Calculated properties

r²SCAN predicts that CuCl in P-3m1 has a unit cell volume of 78.96 Å³, a number of atoms in the cell of 4 and a volume per atom of 19.74 Å³.
PET-OMAD-S (machine-learned potential) gives Al2PAs in Pm a unit cell volume of 86.50 Å³ and a number of formula units Z of 1.
r2SCAN+D3(BJ) predicts that Nb3S5Se in P3m1 has a unit cell volume of 178.6 Å³, a number of formula units Z of 1 and a volume per atom of 19.84 Å³.
r²SCAN predicts that alpha-quartz germanium(IV) oxide has a unit cell volume (Z = 3) of 122.3 Å³.
GGA-PBEsol predicts that rock-salt scandium monosulphide in Fm-3m has a unit cell volume of 136.8 Å³ and a number of atoms in the cell of 8.
HSE predicts that Ni2YLa in Pm has a unit cell volume of 85.25 Å³ and a number of atoms in the cell of 4.
GGA-PBE gives lithium metaniobate in C2/m a unit cell volume (Z = 4) of 252.5 Å³.
HSE gives hexaboron monoxide in R-3m a unit cell volume (hexagonal axes, Z = 6) of 304.9 Å³.